{"compound": "AlAsSiS", "space_group": "P3m1", "method": "rev-vdW-DF2", "imaginary refractive index (193 nm)": 2.966}